Computed values

CaMg3GeN4 (I41/a) | r2SCAN with spin–orbit coupling | r²SCAN energy gap with spin-orbit interaction 2.78 eV
CaAg$_{2}$O$_{4}$ (#88) | r2SCAN+rVV10 | theoretical density 6.08 g/cm3 | decomposition energy (negative if stable) -68 meV atom⁻¹ | crystal binding energy relative to isolated atoms 4.01 eV atom⁻¹
Mg$_{5}$IrAg$_{4}$ (#123) | r2SCAN | compression modulus 81 GPa
YWN$_{3}$ (#40) | r2SCAN with spin–orbit coupling | number density of carriers of each sign without doping at 900 K 5.8e+15 cm^-3
Zn$_{3}$MoN$_{4}$ (#215), temperature: 300 | Boltzmann equation in PET-MAD, on a structure that the potential relaxed and DFT didn't | wave-like tunneling fraction of κ$_{L}$ at 300 K from the Boltzmann transport equation with a machine learning potential 0.99 % | four-phonon scattering rate normalized to the total rate for heat-carrying phonons at 300 K (BTE with MLP force constants) 7.5 % | phonon mean free path at 50% cumulative lattice thermal conductivity at 300 K (BTE, machine-learning potential) 217.3 nm | 300 K lattice thermal conductivity (LTC) along a from the Peierls–Boltzmann equation using a machine-learned potential 45.22 W/(m K) | MLIP-based phonon thermal conductivity in the b direction at 300 K from Boltzmann transport theory 45.22 W/(m K) | phonon thermal conductivity along the c axis at 300 K from the BTE with an ML potential 45.22 W/(m K)
Fe$_{6}$CoAl (#123) | r2SCAN | electric field gradient V$_{zz}$ at Co -1.22 ×10²¹ V/m² | EFG asymmetry parameter η at the Co site 0.00 | absolute value of the nuclear quadrupole coupling constant of cobalt 12.4 MHz | highest-frequency Co NQR line 2.66 MHz | electric field gradient V$_{zz}$ at Al 0.05 ×10²¹ V/m² | EFG asymmetry parameter η at the Al site 0.00
CsCaPuBr$_{6}$ (#163) | r2SCAN+U | electric field gradient V$_{zz}$ at Cs -2.50 ×10²¹ V/m² | EFG asymmetry parameter η at the Cs site 0.19 | absolute value of the nuclear quadrupole coupling constant of cesium 0.207 MHz | highest-frequency Cs NQR line 0.044 MHz | electric field gradient V$_{zz}$ at Ca -0.107 ×10²¹ V/m² | EFG asymmetry parameter η at the Ca site 0.17
KUTiTe$_{5}$ (#51) | r2SCAN+rVV10 | V/N 32 A^3/atom
Ba2HoUO6 (I4/m) | r2SCAN+U | V/N 16 A^3/atom
SrCaTeSe (#160) | r2SCAN+rVV10 | phonon free energy F$_{ph}$(50 K) 22 meV atom⁻¹ | phonon free energy F$_{ph}$(100 K) 17 meV atom⁻¹ | phonon free energy F$_{ph}$(200 K) -8 meV atom⁻¹ | phonon free energy F$_{ph}$(298 K) -44 meV atom⁻¹ | phonon free energy F$_{ph}$(600 K) -199 meV atom⁻¹ | phonon free energy F$_{ph}$(1000 K) -465 meV atom⁻¹
Ti$_{3}$GaCN (#164) | r2SCAN | average imaginary part of the interband relative permittivity (800–2500 nm) 37
Ir$_{6}$Sn$_{5}$B$_{2}$ (#189) | r2SCAN (remark: metallic, and in good metals electrons carry most of the heat) | B/G ratio 2.72 | speed of longitudinal sound waves 4.59 km/s | speed of sound (transverse waves) 2.28 km/s | average speed of sound 2.56 km/s | characteristic Debye temperature Θ 299 K | minimum lattice thermal conductivity 0.78 W/(m K)
Co$_{3}$Ni (#65) | r2SCAN | Im ε$_{inter}$ at ħω = 0.5 eV 71 | Im ε$_{inter}$ at ħω = 0.75 eV 46 | Im ε$_{inter}$ at ħω = 1 eV 33 | Im ε$_{inter}$ at ħω = 1.25 eV 27 | Im ε$_{inter}$ at ħω = 1.5 eV 21 | Im ε$_{inter}$ at ħω = 2 eV 18
P6$_{3}$/m Ba$_{4}$Ta$_{2}$O$_{9}$(0001)/Fm-3m sodium oxide (111) stack | r2SCAN+rVV10 with HSE06 band edges | valence band step from Na$_{2}$O to Ba$_{4}$Ta$_{2}$O$_{9}$ -0.85 eV | conduction band step from Na$_{2}$O to Ba$_{4}$Ta$_{2}$O$_{9}$ 1.16 eV
Np$_{3}$ZrP$_{4}$ (#65) | r2SCAN | net spin moment with SOC 10.86 μB per formula unit
KAu(IO$_{3}$)$_{4}$ (#5), interstitial H, μ$_{i}$ fixed by the host's decomposition phases | r2SCAN with HSE06 band edges (remark: further charges may be stable) | formation energy with the Fermi level at midgap 0.44 eV
Cl6 Fr2 U1 (P-3m1) | r2SCAN+U | ⟨V$_{Bader}$⟩(Fr) 43.4 Å^3 | ⟨V$_{Bader}$⟩(U) 18.9 Å^3 | ⟨V$_{Bader}$⟩(Cl) 34.3 Å^3
NaNi$_{2}$RuO$_{6}$ (#146) | r2SCAN+U | Ru magnetic moment 1.48 μB
Ga$_{4}$SnSb$_{2}$Te (#121), free holes | r2SCAN with spin–orbit coupling (remark: The undoped crystal's own electrons and holes change the coefficient by 10 μV/K or more up to 10¹⁸ per cm³ at 600 K and up to 10¹⁹ at 900 K, and the second set's often at heavier doping and lower temperature too. Those values, of which some even have their sign reversed, hang on the gap, and on giving electrons and holes the same relaxation time. r2SCAN usually makes a gap too narrow. HSE06 gives these bands a gap of 0.63 eV) | maximum PF/τ at 300 K 4.9 ×10¹⁰ W/(m K² s) | maximum PF/τ at 600 K 18 ×10¹⁰ W/(m K² s) | maximum PF/τ at 900 K 37 ×10¹⁰ W/(m K² s)
Cd$_{2}$Ge$_{2}$As$_{3}$P (#5) | r2SCAN+rVV10 | average second-order on-site IFC of Cd atoms 95 N/m | average second-order on-site IFC of Ge atoms 187 N/m | average second-order on-site IFC of As atoms 162 N/m | average second-order on-site IFC of P atoms 170 N/m
NaSr$_{4}$Sb$_{3}$O$_{12}$ (#14), 300 K | r2SCAN | κ$_{L}$ along a 2.3 W/(m K) | lattice thermal conductivity along the b axis 2.3 W/(m K) | c-axis phonon thermal conductivity k$_{ph}$ 2.3 W/(m K)
Sm$_{3}$Co$_{6}$Sn$_{5}$ (#71), 119Sn nuclear gamma resonance (NGR) spectrum | r2SCAN | average isomer shift relative to CaSnO$_{3}$ or SnO$_{2}$ 1.74 mm/s
LaAl$_{11}$ (#141) | r2SCAN | bare conduction-electron plasma energy E$_{p}$ 5.36 eV | lowest bare plasma energy over all polarisations 5.04 eV | lowest plasmon excitation energy 14.43 eV | plasmonic FOM (−Re ε/Im ε) at 633 nm 1.6 | solar absorptance at zero transmittance 15 % | visible light transmission (VLT) through a 10 nm film 11 %
ScCuSi (#189), free holes | r2SCAN with spin–orbit coupling (remark: The undoped crystal's own electrons and holes change the coefficient by 10 μV/K or more up to 10²¹ per cm³ at 300 K, up to 10²¹ at 600 K and up to 10²¹ at 900 K, and the second set's often at heavier doping and lower temperature too. Those values, of which some even have their sign reversed, hang on the overlap, and on giving electrons and holes the same relaxation time. r2SCAN can close a real gap. HSE06 gives these bands no gap) | maximum PF/τ at 900 K 1.2 ×10¹⁰ W/(m K² s)